a-Si17Te56Se27 was studied in r2SCAN+rVV10 (remark: a learned potential made the glass), where its cv (harmonic, 500 K) equals 0.249 J/g·K and its cv (harmonic, 600 K) equals 0.251 J/g·K. a-C95H5 (mass density 3.186 g cm⁻³) was studied in r2SCAN+rVV10 (remark: a learned potential made the glass; the glass is under strong stress), where its cv (harmonic, 100 K) equals 0.0446 J/g·K, its cv (harmonic, 150 K) equals 0.140 J/g·K, its cv (harmonic, 200 K) equals 0.280 J/g·K, its cv (harmonic, 250 K) equals 0.447 J/g·K, its cv (harmonic, 300 K) equals 0.622 J/g·K and its cv (harmonic, 400 K) equals 0.950 J/g·K. Within r2SCAN+rVV10, a-As45Te29Se26 (remark: a learned potential made the glass) is found to have a cv (harmonic, 500 K) of 0.269 J/g·K and a cv (harmonic, 600 K) of 0.270 J/g·K. Within r2SCAN+rVV10, amorphous 95.3SiO2-4.7La2O3 (mol%) (remark: a learned potential made the glass; the cells have voids) is found to have a cv (harmonic, 500 K) of 0.844 J/g·K and a cv (harmonic, 600 K) of 0.898 J/g·K.